First-principles data

Crystal; Space group; Case; Method; N adsorption energy (r2SCAN) [eV]; O adsorption energy (r2SCAN) [eV]; Nitrogen adsorption energy minus oxygen adsorption energy with the r2SCAN meta-GGA functional [eV]
Fe₇Al₃ intermetallic; No. 166; (0001)-oriented surface, slab: large; DFT-r2SCAN; -1.20; -1.31; 0.109